Computed values

HgZnTe₂ [I-42d, No. 122], temperature: 900, bands: hse06, carriers: holes, doping: 19; AMSET without the carriers' screening of phonons (r2SCAN's bands fitted to HSE06's, with spin-orbit coupling); Seebeck coefficient calculated with AMSET at 900 K and a hole concentration of 10¹⁹ cm⁻³ 408 μV/K; (S²σ)_max for hole doping (AMSET, T = 900 K) 15.1 μW/(cm K²); AMSET best-axis power factor S²σ at optimal hole doping at 900 K 15.3 μW/(cm K²); ratio of the maximum p-type power factor along the best axis to the worst-axis power factor at the same carrier concentration (AMSET, 900 K) 1.0; ZT_max (p-type, T = 900 K, κ_ph assumed) 0.80